compound  space group  case  functional  result
trigonal CuAu₂BiIn  No. 156  -  BEEF-vdW  density of states within about 0.2 eV of the Fermi energy 0.383 states/eV per atom
γ-MoC  P-6m2  +2% biaxial strain in the (10-10) plane  DFT (PBEsol)  density of states within about 0.2 eV of the Fermi energy 0.221 states/eV per atom; average electron speed at the Fermi level 5.385 10⁵ m/s; strain energy per atom 19.70 meV/atom; average in-plane stress (tensile positive) 15.13 GPa
SrMgPd4Sn2  R-3m  -  rev-vdW-DF2  density of states within about 0.2 eV of the Fermi energy 0.440 states/eV per atom
Cu5In  C2/m  -1.5% biaxial strain in the (001) plane  HSE06 hybrid DFT  density of states within about 0.2 eV of the Fermi energy 0.242 states/eV per atom; strain energy per atom 4.026 meV/atom; average in-plane stress (tensile positive) -3.318 GPa
1T-hafnium ditelluride  -  +1.5% shear strain between [1-100] and [11-20]  DFT-LDA  density of states within about 0.2 eV of the Fermi energy 0.303 states/eV per atom; average electron speed at the Fermi level 5.579 10⁵ m/s; strain energy per atom 0.709 meV/atom; shear stress τ 0.548 GPa
tetragonal BaV₂SnO₆  No. 123  -  DFT (PBEsol)  density of states within about 0.2 eV of the Fermi energy 0.341 states/eV per atom; spin polarization near the Fermi level 12.71 %; largest atomic spin magnetic moment 0.349 μB
(101) tetragonal CuInSn surface  No. 131  10.9 Å film  r²SCAN+SOC  density of states within about 0.2 eV of the Fermi energy 0.374 states/eV per atom
trigonal LiHf₂Cl₆  No. 162  at 1 GPa  BLYP  density of states within about 0.2 eV of the Fermi energy 0.888 states/eV per atom
1T-NbSe2  P-3m1  -  DFT-LDA  density of states within about 0.2 eV of the Fermi energy 0.612 states/eV per atom; average electron speed at the Fermi level 4.518 10⁵ m/s; Voigt–Reuss–Hill shear modulus 38.00 GPa; Hill Young's modulus EH 92.58 GPa; elastic modulus C11 156.6 GPa; elastic modulus C12 32.71 GPa
orthorhombic Nb₅Mo  No. 65  -2.4% uniaxial strain along [010]  TM  density of states within about 0.2 eV of the Fermi energy 1.242 states/eV per atom
(100) orthorhombic LiFeN surface  No. 31  7.1 Å film  DFT (PBEsol)  density of states within about 0.2 eV of the Fermi energy 0.429 states/eV per atom; spin polarization near the Fermi level -30.32 %; largest atomic spin magnetic moment 2.027 μB
FeCo₂Pt  -  (100) thin film, about 7 Å thick, with Mn for the outermost Fe  HSE06 hybrid DFT  density of states within about 0.2 eV of the Fermi energy 0.295 states/eV per atom; spin polarization near the Fermi level -16.89 %; largest atomic spin magnetic moment 4.324 μB